Ta2O5 (Cmmm), Te-on-Ta substitution, doped with 12.5% tellurium | r2SCAN (remark: doubtful) | total magnetic moment per cell: 0.333 μ_B | largest atomic spin magnetic moment: 0.055 μ_B
Cs2TiB2O6 (R-3m) | HSE06 | computed minimum direct band gap: 3.67 eV | computed energy gap including spin-orbit interaction: 3.67 eV
Y2BaSi3O10 (P2_1/m) | r²SCAN+SOC | valence-band spin splitting: 0.00 meV | spin-splitting parameter α of the valence band: 0.00 eV Å | spin-orbit-induced spin splitting in the conduction band: 0.00 meV | conduction band spin splitting parameter α_c: 0.00 eV Å
Al2MgGeN4 (I-42m) | r2SCAN | bulk modulus: 189 GPa